Simulation summary

tetragonal Ba$_4$Hf$_3$O$_{10}$ [I4/mmm, no. 139]
functional: HSE06
conventional cell volume: 518.9 Å³
number of atoms in the cell: 34

rhombohedral CsAcSeTe [R3m, no. 160]
functional: PBEsol
conventional cell volume (hexagonal axes): 488.3 Å³
number of atoms in the cell: 12
volume per atom: 40.69 Å³

InBN2 [Cm]
functional: PBEsol
conventional cell volume (Z = 2): 92.68 Å³
volume per atom: 11.58 Å³

Cr2VO5 [P2/c]
functional: r2SCAN+U
conventional cell volume (Z = 4): 319.7 Å³
volume per atom: 9.990 Å³